{"compound": "CdTiO3", "space_group": "R3c", "method": "hybrid DFT (HSE06)", "conventional cell volume (hexagonal axes) [Å³]": 338.7, "number of atoms in the cell": 30, "volume per atom [Å³]": 11.29}
{"compound": "zircon (ZrSiO₄)", "method": "vdW-DF3-opt2", "conventional cell volume [Å³]": 264.2, "number of atoms in the cell": 24}
{"compound": "Sn₃Co₃K", "space_group": "Pmmn", "method": "DFT (PBE)", "conventional cell volume [Å³]": 275.1, "number of atoms in the cell": 14, "volume per atom [Å³]": 19.65}
{"compound": "Ti2SiGe", "space_group": "Pmmm", "method": "DFT (PBEsol)", "conventional cell volume [Å³]": 59.54, "number of atoms in the cell": 4}
{"compound": "GaVO₄ (gallium vanadate)", "space_group": "I4₁/a", "method": "DFT (PBEsol)", "conventional cell volume (Z = 4) [Å³]": 294.6}
{"compound": "SnSrO₂", "space_group": "P4mm", "method": "DFT (LDA)", "conventional cell volume [Å³]": 63.58, "number of atoms in the cell": 4, "volume per atom [Å³]": 15.90}
{"compound": "Sc2MgHfN", "space_group": "P4/mmm", "method": "DFT (r2SCAN)", "conventional cell volume (5 atoms) [Å³]": 89.95}
{"compound": "MgAs₂O₄", "space_group": "P4₂/mbc", "method": "hybrid DFT (HSE06)", "conventional cell volume (Z = 4) [Å³]": 395.1, "volume per atom [Å³]": 14.11}
{"compound": "HgLiRbKF₆", "space_group": "P4/nmm", "method": "DFT (PBEsol)", "conventional cell volume [Å³]": 296.1, "number of formula units Z": 2}
{"compound": "Ge2Sb2Te5", "space_group": "Cm", "method": "PET-OMat-S (machine-learned potential)", "conventional cell volume [Å³]": 581.1, "number of formula units Z": 2, "volume per atom [Å³]": 32.28}
{"compound": "GaBeKAs₂", "space_group": "I4̄m2", "method": "r²SCAN+rVV10", "conventional cell volume (10 atoms) [Å³]": 216.5}
{"compound": "LaAl3Si3", "space_group": "R-3", "method": "HSEsol", "conventional cell volume (hexagonal axes) [Å³]": 940.0, "number of atoms in the cell": 42, "volume per atom [Å³]": 22.38}
{"compound": "Ca₃GeS", "space_group": "Pm3̄m", "method": "DFT (PBE)", "conventional cell volume [Å³]": 145.6, "number of atoms in the cell": 5}
{"compound": "SnSSe", "space_group": "I212121", "method": "DFT (r2SCAN)", "conventional cell volume [Å³]": 368.4, "number of formula units Z": 4}
{"compound": "HgCdTe₂", "space_group": "P4/mmm", "method": "MACE-MPA-0 (machine-learned potential)", "conventional cell volume [Å³]": 117.6, "number of formula units Z": 1}
{"compound": "CdMg₄Te₅", "space_group": "P3m1", "method": "r²SCAN+rVV10", "conventional cell volume [Å³]": 673.2, "number of atoms in the cell": 20, "volume per atom [Å³]": 33.66}
{"compound": "TiW₂Ta", "space_group": "Imm2", "method": "hybrid DFT (HSE06)", "conventional cell volume (8 atoms) [Å³]": 131.6}
{"compound": "ZnTe", "space_group": "F-43m", "method": "WC", "conventional cell volume [Å³]": 230.4, "number of atoms in the cell": 8, "volume per atom [Å³]": 28.80}
{"compound": "Rh₃YC", "space_group": "Pm3̄m", "method": "DFT (LDA)", "conventional cell volume (5 atoms) [Å³]": 68.83, "volume per atom [Å³]": 13.77}
{"compound": "LuGaO₃", "space_group": "R3m", "method": "MACE-MPA-0 (machine-learned potential)", "conventional cell volume (hexagonal axes) [Å³]": 194.6, "number of atoms in the cell": 15}
{"compound": "Sn₃PbO₈", "space_group": "Cmmm", "method": "r²SCAN+rVV10", "conventional cell volume [Å³]": 298.9, "number of atoms in the cell": 24}
{"compound": "Na₂KP", "space_group": "Pmmn", "method": "r²SCAN+D3(BJ)", "conventional cell volume (Z = 2) [Å³]": 214.7, "volume per atom [Å³]": 26.84}
{"compound": "Y₂TeH₄", "space_group": "R3̄m", "method": "hybrid DFT (HSE06)", "conventional cell volume (hexagonal axes, Z = 3) [Å³]": 286.5}
{"compound": "CsRbLi2Se2", "space_group": "P4mm", "method": "DFT (r2SCAN)", "conventional cell volume (6 atoms) [Å³]": 168.3}
{"compound": "ZnMgO₂", "space_group": "Cm", "method": "DFT (PBEsol)", "conventional cell volume (8 atoms) [Å³]": 94.85}
{"compound": "LiAlO2", "space_group": "P3m1", "method": "SCAN", "conventional cell volume (Z = 1) [Å³]": 39.93}
{"compound": "SnLa₂CaO₆", "space_group": "P2₁/c", "method": "r²SCAN+rVV10", "conventional cell volume (20 atoms) [Å³]": 283.8}
{"compound": "TiBaSb₂", "space_group": "I4/mmm", "method": "DFT (PBE)", "conventional cell volume (Z = 4) [Å³]": 500.5}
{"compound": "Ga₅Al₃As₈", "space_group": "Cm", "method": "MACE-MPA-0 (machine-learned potential)", "conventional cell volume [Å³]": 753.2, "number of atoms in the cell": 32}
{"compound": "SnAl₄SiTe₂", "space_group": "I4̄", "method": "PET-OMat-S (machine-learned potential)", "conventional cell volume (16 atoms) [Å³]": 463.4}
{"compound": "Be₂TeSe", "space_group": "P4̄m2", "method": "DFT (PBEsol)", "conventional cell volume [Å³]": 77.81, "number of formula units Z": 1, "volume per atom [Å³]": 19.45}
{"compound": "Zn₃HgSe₃Te", "space_group": "P3m1", "method": "PET-OMat-S (machine-learned potential)", "conventional cell volume [Å³]": 213.3, "number of formula units Z": 1}